Simulation summary

r2SCAN gives Cu10Ge3 in No. 176 a bare conduction-electron plasma energy Ep of 5.61 eV, a lowest of the three principal unscreened plasma energies of 5.36 eV, a lowest plasmon excitation energy of 14.62 eV, a Q_LSP (−ε′/ε″) at 633 nm of 0.61, a solar absorptance of an opaque sample of 33 % and a T_vis of a 10 nm film of 24 %.

Meep, on r²SCAN predicts that Mg2Nd5 in No. 15 has a 193 nm extinction ratio as a wire-grid polarizer of 7.1 dB and a wire-grid transmission for the passed polarisation at 193 nm of 23 %.

r²SCAN with HSE06 band edges predicts that an O monovacancy (VO) in Hf3GeO8 in No. 215 (site multiplicity 4, Wyckoff letter e, coordinates 0.7 0.7 0.7) (remark: further charges may be stable) has a zero-phonon line for hole capture in charge state +1 of 3.13 eV, a relaxation energy for hole capture in charge state +1 of 2.02 eV, a photoluminescence peak energy for radiative recombination of a valence-band hole with the defect in charge state +1 of 1.11 eV and a FWHM at 300 K of the luminescence from hole capture by a centre of charge +1 of 0.82 eV.

HSE06 predicts that Rh2Pd in No. 139 has an elastic constant C13 of 190.6 GPa, an elastic constant C33 of 322.3 GPa, an elastic constant C44 of 126.1 GPa, a polycrystalline Poisson's ratio ν (Hill average) of 0.316, a polycrystalline longitudinal elastic wave velocity vl of 5.518 km s⁻¹ and a speed of sound (shear waves, polycrystal) of 2.862 km s⁻¹.

r2SCAN gives Cr4GeSe8 in No. 216 a bulk modulus of 54 GPa.

r2SCAN predicts that Pu2CuBa3O9 in No. 12 has an E_hull of 23 meV/atom, a cohesive energy of the solid of 5.62 eV per atom, a volumetric mass density of 8.01 g/cm3 and a ΔEf with SOC of -2.868 eV per atom.

r2SCAN predicts that Bi2InPd8 in No. 71 has an EFG tensor eigenvalue Vzz for In of -2.20 ×10²¹ V/m², a quadrupole asymmetry parameter for indium of 0.91, an absolute value of the nuclear quadrupole coupling constant of indium of 41.1 MHz, a frequency of the uppermost In NQR line of 6.36 MHz, an EFG tensor eigenvalue Vzz for Bi of -20.3 ×10²¹ V/m² and a quadrupole asymmetry parameter for bismuth of 0.56.

HLE17 predicts that Ba2AlGeP in P21/m has a computed VBM–CBM gap of 0.24 eV.

r2SCAN gives YCu2 in Imma a ρλ product along the least favorable axis of 17.2 ×10⁻¹⁶ Ω m².

r2SCAN gives Sc6Au5Zn in Cmmm an optical dielectric constant (real part, 633 nm) of -2.7 and a dielectric loss factor ε″ at 633 nm wavelength of 8.3.

HSE06 + SOC gives hole carriers in In3AgP2Se2 in No. 115 a highest power factor normalised by the relaxation time at 300 K of 10 ×10¹⁰ W/(m K² s), a highest power factor normalised by the relaxation time at 600 K of 30 ×10¹⁰ W/(m K² s) and a highest power factor normalised by the relaxation time at 900 K of 48 ×10¹⁰ W/(m K² s).

r²SCAN+U+rVV10 predicts that Au2NiF8 in No. 5 has an EFG tensor eigenvalue Vzz for Ni of 3.30 ×10²¹ V/m², a quadrupole asymmetry parameter for nickel of 0.11, an absolute value of the nuclear quadrupole coupling constant of nickel of 12.9 MHz and a frequency of the uppermost Ni NQR line of 6.47 MHz.